{"formula": "LaFe2BSi", "sg": "Cmcm", "xc": "PBE", "volume of the conventional unit cell [Å³]": 300.0, "number of formula units Z": 4, "volume per atom [Å³]": 15.00}
{"formula": "CaO3Rh", "sg": "#87", "xc": "HSE06", "volume of the conventional unit cell [Å³]": 460.8, "number of formula units Z": 8}
{"formula": "Cs2Mn3S4", "sg": "#21", "xc": "r²SCAN+rVV10", "volume of the conventional unit cell [Å³]": 460.6, "number of atoms in the cell": 18}
{"formula": "Ba2GeO4", "sg": "#62", "xc": "PBEsol", "volume of the conventional unit cell (28 atoms) [Å³]": 464.3, "volume per atom [Å³]": 16.58}
{"formula": "Cl5MnPb", "sg": "#15", "xc": "r²SCAN+U+rVV10", "volume of the conventional unit cell [Å³]": 739.2, "number of atoms in the cell": 28}
{"formula": "Lu3N2", "sg": "R-3m", "xc": "r2SCAN", "volume of the conventional unit cell (hexagonal axes) [Å³]": 248.0, "number of formula units Z": 3}
{"formula": "D022 Al3Ta", "sg": "#139", "xc": "PET-OMat-S (machine-learned potential)", "volume of the conventional unit cell (Z = 2) [Å³]": 128.0}
{"formula": "Cl4ErK", "sg": "#15", "xc": "r²SCAN+rVV10", "volume of the conventional unit cell (24 atoms) [Å³]": 763.0, "volume per atom [Å³]": 31.79}
{"formula": "Bi5Hg2In", "sg": "#8", "xc": "r²SCAN+rVV10", "volume of the conventional unit cell [Å³]": 481.3, "number of atoms in the cell": 16}
{"formula": "MgPt6Zn", "sg": "#225", "xc": "HSE06", "volume of the conventional unit cell [Å³]": 476.1, "number of formula units Z": 4, "volume per atom [Å³]": 14.88}
{"formula": "GeO6PbSi", "sg": "#3", "xc": "PBE", "volume of the conventional unit cell [Å³]": 164.2, "number of formula units Z": 1}
{"formula": "InN4ScY2", "sg": "#160", "xc": "PET-OMat-S (machine-learned potential)", "volume of the conventional unit cell (hexagonal axes) [Å³]": 323.5, "number of formula units Z": 3}